Simulation summary

Boltzmann equation in r²SCAN+U run on KPb4V3O12 in P63, temperature: 300 finished: average frequency-normalised phonon broadening at 300 K at the r2SCAN+U level = 15.5 %